BiFe(SeO3)3 [P2_12_12_1] | r2SCAN+U | bulk over shear modulus 1.90 | longitudinal sound speed 3.90 km/s | transverse sound speed 2.17 km/s | mean sound speed 2.41 km/s | Debye temperature 290 K | minimum lattice thermal conductivity 0.74 W/(m K)
Rb2NaLuCl6 [Fm-3m] | HSE06 | calculated band gap 6.57 eV
Nb2PdSi2 [Immm] | MS1 | calculated band gap 0.00 eV
Mg2CdO3 [P-3m1] | r²SCAN | mean on site force constant (Mg) 160 N/m | mean on site force constant (Cd) 165 N/m | mean on site force constant (O) 161 N/m
Zr2ZnGe2 [C2/m] | r²SCAN | states at the Fermi level per eV per atom of its element (Zr 4d) 0.46 | states at the Fermi level per eV per atom of its element (Zn 3d) 0.008 | states at the Fermi level per eV per atom of its element (Ge 4s) 0.009 | states at the Fermi level per eV per atom of its element (Ge 4p) 0.056
Heusler Co2MnSb (100), top layer a half-occupied layer of MnSb, then 2 Co | r²SCAN | tensile surface stress averaged over directions 2.4 N/m
Dy2(CN2)NCl [Cmmm] | r2SCAN+rVV10 | volume 15.4 Å³/atom
orthorhombic FeAl3Si2 (001)/cubic BaO (100) junction | r2SCAN+rVV10 (remark: this method failed a lab check: work of separation) | work of separation 1.40 J/m²
Ra2GdUO6 [Fm-3m] | r2SCAN+U | electron density of states mass 14 m_e | effective density of conduction states at 300 K 1.3e+21 per cm³ | distance to the next conduction band of its spin 0.00 eV | hole density of states mass 31 m_e | effective density of valence states at 300 K 4.3e+21 per cm³ | distance to the next valence band of its spin 1.24 eV
ZnGa3ON3 [P1] | r²SCAN | elastic constant (C44) 72.1 GPa | elastic constant (C55) 73.3 GPa | elastic constant (C66) 87.2 GPa | elastic constant (C14) -0.2 GPa | elastic constant (C15) -0.4 GPa | elastic constant (C16) -0.3 GPa
yttrium oxyfluoride (YOF) [Pnma], at 300 K | r²SCAN | median free path (heat carriers) 20 nm | median speed (heat carriers) 3.5 km/s | median lifetime (heat carriers) 5.1 ps
Ti8CoIr [P2_1/m], 2 + 2 superlattice | PBEsol | volume 15.1 Å³/atom